Computed values

Calculations on Tm2O2CN2 (P-3m1) with DFT (r2SCAN) (remark: 4f levels left out) yield an E_above_hull of 0.0 meV per atom and a ρ of 7.38 g/cm^3.

With HSE06+D3, we obtain for GaSeI (P21/m) a computed minimum direct band gap of 1.890 eV.

With DFT (r2SCAN), we obtain for Ru2Sr3Ge7 (Cmmm) a mean Bader effective charge QB of Sr of 1.35 e, a mean Bader effective charge QB of Ru of -0.75 e and a mean Bader effective charge QB of Ge of -0.36 e.

Calculations on ordered CuAl0.5Ga0.5O2 (P2/m) (1/1 superlattice) with SevenNet-l3i5 (machine-learned potential) yield an average volume per atom of 10.8 Å³ per atom.

Calculations on TaLiN2 (C2/c) with r2SCAN shifted to the HSE06 gap yield a 589 nm refractive index along an indicatrix axis inclined at 55° to a of 3.06, a nb(589 nm) of 3.36 and an index of refraction at 589 nm for light polarized 23° from the c-axis of 3.40.

With DFT (r2SCAN), we obtain for Bi2Ti4O11 (C2/c) a hole effective mass along the b axis of 1.0 mₑ, a hole effective mass along [101] of 2.1 mₑ and a m*h (3° off [10−1]) of 36 mₑ.

Calculations on GaMg3La4 (R-3m) (+3% axial strain along [1-100] at fixed cross-section) with DFT (r2SCAN) yield an average nearest-neighbor distance of 3.322 Å, a shortest bond length from Mg to its first coordination sphere of 3.328 Å and a longest Mg–X distance (X = first-shell neighbor) of 4.076 Å.

Calculations on SnCdCu2S4 (C2) with rev-vdW-DF2 yield an average volume per atom of 18.0 Å³ per atom.

Calculations on Ta10W (C2/m) with DFT (r2SCAN) yield an elastic constant C11 of 310 GPa, an elastic constant C12 of 163 GPa, an elastic constant C13 of 160 GPa, an elastic constant C22 of 309 GPa, an elastic constant C23 of 160 GPa and an elastic constant C33 of 311 GPa.

With DFT (r2SCAN), we obtain for TaHfC2 (R-3m) an average volume per atom of 11.7 Å³ per atom.

Calculations on Hf7Si (P-6m2) with DFT (r2SCAN) yield an average volume per atom of 20.9 Å³ per atom.

Calculations on F on O's site in TeO3 (R-3c) with DD-RSH-CAM (remark: further charges may be stable) yield a (0/1+) donor level above the valence band of 4.02 eV and a (0/1+) donor level below the conduction band of 0.04 eV.

With DFT (r2SCAN), we obtain for RuMgO4 (P2/c) a shear modulus of 67.0 GPa, a Young's modulus E of 174 GPa, a Poisson's ratio of 0.30, a ρ of 4.89 g/cm^3, a hydrostatic bulk modulus of 144 GPa and an elastic anisotropy (universal index) of 0.60.

With GW (G0W0@PBEsol), we obtain for hexagonal close-packed Pt a density of electronic states g(E) within roughly 0.2 eV on either side of the Fermi level of 1.790 states/eV per atom.

Calculations on the amorphous ZrO2/largely disordered Ba3Nb interface, with 4.5 O/nm² at the interface with DFT (r2SCAN) (remark: a learned potential made the glass) yield a separated-electrode WF of 2.653 eV.

Calculations on ordered ScSn0.5Ge0.5 (P21/m) with DFT (r2SCAN) yield a real part of the dielectric constant at a wavelength of 633 nm of 8.1 and an imaginary part of the dielectric constant at a wavelength of 633 nm of 16.

With r2SCAN+U, we obtain for TlPuCl5 (C2/c) a mean Bader basin volume V_Bader of Tl of 33.5 Å3, a mean Bader basin volume V_Bader of Pu of 18.3 Å3 and a mean Bader basin volume V_Bader of Cl of 34.2 Å3.

Calculations on GaNiCoTa (F-43m) (lattice fixed to that of TaCoNiAl) with DFT (r2SCAN) yield an average nearest-neighbor distance of 2.560 Å and a mean distance between the gallium site and the 8 closest atoms of 2.560 Å.

Calculations on TiV2O4 (Fd-3m) with r2SCAN+U with independent particles and r2SCAN+U's gap, where absorption reaches 1 per μm (remark: by direct transitions alone, 0.12 eV above the indirect gap) yield a photon energy at which the absorption coefficient reaches 1 μm⁻¹ of 1.44 eV.

Calculations on TiSc2CoO6 (R3) with r2SCAN+U yield a hole effective mass in the ab plane of 18 mₑ and a mh* (∥ c) of 28 mₑ.

With r2SCAN+rVV10, we obtain for Cs2HgI (Cmcm) a plasma frequency of 2.26 eV, a vF,rms of 4.90 ×10⁵ m/s, a resistivity–mean free path product (ρλ) of 49.9 ×10⁻¹⁶ Ω m², a minimum plasma frequency of 0.33 eV, a plasma frequency along the direction where it is highest of 3.22 eV and a best-axis ρλ of 27.3 ×10⁻¹⁶ Ω m².

With hybrid DFT (HSE06), we obtain for VSnSrF6 (P-31c) a computed Eg (direct) of 2.40 eV and a computed band gap in the presence of spin-orbit coupling of 2.33 eV.

Calculations on RhCa2 (I4/mmm) with r2SCAN+rVV10 yield an absorptive part of the interband relative permittivity at 3 eV of 3.9 and an absorptive part of the interband relative permittivity at 5 eV of 4.7.

With DFT (r2SCAN), we obtain for TiYAs (P4/nmm) an average volume per atom of 20.2 Å³ per atom.

Calculations on Cs2LiCoC6N6 (Fm-3m) with DFT (r2SCAN) yield a cesium 5p occupation number per atom of 6.0, a cesium 5p band centre (filled states only, valence band top at zero) of -6.36 eV, a cobalt 3d occupation number per atom of 7.6, a cobalt 3d band centre (filled states only, valence band top at zero) of -1.59 eV, a carbon 2p occupation number per atom of 2.6 and a carbon 2p band centre (filled states only, valence band top at zero) of -2.78 eV.

Calculations on Ga4ZrHf2 (I4/mmm) with DFT (r2SCAN) yield a mean Bader effective charge QB of Hf of 1.10 e, a mean Bader effective charge QB of Zr of 1.39 e and a mean Bader effective charge QB of Ga of -0.90 e.

Calculations on C2H6N2O (P212121) with r2SCAN+rVV10 yield an effective mass of electrons along the crystallographic c axis of 7.9 mₑ, an electron effective mass me* along the a direction of 15 mₑ and an electron effective mass me* along the b direction of 16 mₑ.

With DFT (r2SCAN), we obtain for CuRu2Lu3 (P4/mmm) a reflectivity (450 nm) of 46 %, a reflectivity (550 nm) of 49 %, a reflectivity (633 nm) of 49 % and a reflectivity (650 nm) of 51 %.

Calculations on substitutional Sm on the Sr site in tetragonal ZrSrO3 (in the growth environment that most promotes this defect) with r2SCAN with HSE06 band edges (remark: The perfect crystal gains by a distortion that a defect or a carrier set off in another calculation, so it is probably unstable at 0 K, and these numbers are for the undistorted form) yield an E_form at the VBM (q = +1) of -4.27 eV and an E_form at the VBM (q = 0) of 0.95 eV.

With r2SCAN+U, we obtain for Cs2MnSnO4 (I-4) an electron effective mass m* of 0.42 mₑ.

With DFT (r2SCAN), we obtain for PoGa2S4 (I4/m) (+3.6% (001) biaxial strain) an a-axis lattice constant of 7.794 Å, a cell length c of 6.118 Å, a ρ of 4.259 g/cm^3, an average nearest-neighbor distance of 2.367 Å, a shortest bond length from S to its first coordination sphere of 2.298 Å and a longest S–X distance (X = first-shell neighbor) of 2.298 Å.

With r2SCAN+rVV10, we obtain for chalcopyrite In0.5Ga0.5Sb (remark: without LO-TO splitting) a highest Γ-point phonon frequency of 217 cm-1.